compound & symmetry & case & functional & remark & near-Fermi-level density of states (DOS, window half-width ≈ 0.2 eV) [states/eV per atom] \\
\hline
TiNi3 & Pmmn & at 15 GPa & LAK & doubtful: the average over energy may be far from the value at the Fermi level itself, and can even change the other way & 0.409 \\